Ca4Bi2O in I4/mmm; r²SCAN+rVV10; total magnetic moment: 0.00 μB per formula unit